fergusonite YNbO4 [C2/c], Y vacancy, in the growth that favours it most by r2SCAN with HSE06 band edges (remark: further charges may be stable) -> formation energy at the VBM for charge state +3 3.50 eV, formation energy at the VBM for charge state +2 4.05 eV, formation energy at the VBM for charge state +1 4.85 eV, formation energy at the VBM for charge state 0 6.16 eV, formation energy at the VBM for charge state -1 7.58 eV, formation energy at the VBM for charge state -3 10.22 eV
SnF4 [I4/mmm, #139] by r2SCAN+rVV10 and r2SCAN -> wavenumber of the most intense Raman band 599 cm^-1, % of total integrated Raman intensity in the dominant peak 79, Raman efficiency of the strongest peak 95 ×10⁻⁹ per cm per sr, Raman efficiency summed over all modes 120 ×10⁻⁹ per cm per sr, Tr(ε∞)/3 2.37
ZnIn [R-3m, #166] by r2SCAN+rVV10 -> B0 59 GPa
Mn2CrO6 [P-31m] by HSE06 hybrid DFT -> calculated smallest valence-to-conduction band separation at the same k-point 0.86 eV
CoNiAs4 [P2/m, #10] by r2SCAN meta-GGA -> unscreened intraband plasma energy 3.57 eV, minimum unscreened plasma energy over polarizations 2.62 eV, lowest plasmon energy ħω_pl 20.85 eV, fraction of incident sunlight absorbed by an opaque specimen 47 %, visible light transmittance of a 10 nm film 15 %, bandwidth of hyperbolic dispersion 0.04 eV
ZrMn6Ge6 [P6/mmm], dilute Ga solute by r2SCAN meta-GGA (remark: it replaces Ge) -> solution energy E_sol at solute saturation 0.04 eV, volume difference relative to the pure host 0.5 Å³ per solute atom, magnetic moment of the solute atom 0.1 Bohr magnetons
Ti4InC2As [P-6m2] by r2SCAN meta-GGA -> Drude plasma energy ħΩ_p 3.76 eV, root-mean-square Fermi velocity 4.11 ×10⁵ m/s, product of electrical resistivity ρ and carrier mean free path λ 14.9 ×10⁻¹⁶ Ω m², lowest Drude plasma frequency 2.60 eV, plasma frequency along the direction where it is highest 4.22 eV, best-axis ρλ 11.9 ×10⁻¹⁶ Ω m²
MoFeRh2 [I4/mmm, #139] by r2SCAN meta-GGA -> slope of ln(magnetic moment) vs. ln(volume) 1.08, bulk modulus of elasticity 247 GPa
ScTiGe [P-62m] by r2SCAN meta-GGA -> N(EF) 0.55 per eV per atom
Sr2MnOS3 [P-1] by r2SCAN meta-GGA -> enthalpy of formation -1.99 eV per atom
CaZr(AsO4)2 [I-4m2, #119], evaluated at temperature T = 300 K by r2SCAN meta-GGA -> median MFP of heat-carrying phonons 31 nm, median vg of heat-carrying phonons 3.7 km/s, median relaxation time of heat-carrying phonons 7.5 ps
K2NdYS4 [P2/m, #10] by r2SCAN+rVV10 shifted to the HSE06 gap -> static index of refraction (electronic only) 2.16, ε∞ 4.67, RI at 589 nm 2.26, Δn(λ → ∞) 0.109, Δn(589 nm) 0.138, Abbe value 14
c-BN, evaluated at temperature T = 600 K by r2SCAN meta-GGA -> median MFP of heat-carrying phonons 65 nm, median vg of heat-carrying phonons 9.0 km/s, median relaxation time of heat-carrying phonons 6.1 ps
LaMg4Ag5 [P4/mmm] by r2SCAN meta-GGA -> imaginary part of the dielectric constant due to interband transitions at 0.5 eV 103, imaginary part of the dielectric constant due to interband transitions at 0.75 eV 50, imaginary part of the dielectric constant due to interband transitions at 1 eV 28, imaginary part of the dielectric constant due to interband transitions at 1.25 eV 19, imaginary part of the dielectric constant due to interband transitions at 1.5 eV 16, imaginary part of the dielectric constant due to interband transitions at 2 eV 16
V5Ge3 [I4/mcm, #140], (411) surface plane by r2SCAN meta-GGA -> work function 4.27 eV
NaCrSnS4 [Pm, #6] by r2SCAN meta-GGA -> electron effective mass for density of states calculations 0.76 mₑ, Nc at 300 K 1.7e+19 cm⁻³, energy separation to the next conduction band of the same spin 0.86 eV, hole eff. mass 1.2 mₑ, mh* (DOS) 2.6 mₑ, Nv at 300 K 1e+20 cm⁻³